Q: What does r²SCAN give for weberite-type La₃TaO₇ in Cmcm?
A: The average volume per atom is 15.0 Å^3/atom.

Q: What does r²SCAN give for In₄BAsP₂Sb₂ in Cm?
A: The average volume per atom is 26.2 Å^3/atom.

Task: estimate the r²SCAN result for RuRhGaGe in F-43m.
Answer: average volume per atom 13.6 Å^3/atom

Q: What does r²SCAN+rVV10 give for Rb2Sr2Ca5 in P-3m1?
A: The average volume per atom is 52.5 Å^3/atom.